DFT results

P6Sn2Sr5 (Pbam) / HSE06 / calculated smallest valence-to-conduction band separation at the same k-point 0.83 eV / calculated E_g^SOC 0.75 eV / calculated lowest direct bandgap including spin-orbit interaction 0.82 eV
NaLi3Zn4F12 (Im-3) / r²SCAN / calculated smallest valence-to-conduction band separation at the same k-point 4.87 eV
AcIClF (R3m) / r2SCAN+rVV10 / calculated smallest valence-to-conduction band separation at the same k-point 4.14 eV / calculated E_g^SOC 3.78 eV
Ag3LiO6Pt2 (C2/m) / r²SCAN / calculated smallest valence-to-conduction band separation at the same k-point 1.63 eV / calculated E_g^SOC 1.23 eV